We ran HSE06 hybrid DFT on CaBa₃Sr₂N₂Sb₂ [Fmmm] (remark: doubtful: it includes the strain energy of another functional's geometry) and found that its ΔH_mix relative to SrCa₂NSb (P4/mmm) and SrBa₂NSb (P4/mmm) is 18.60 meV per atom.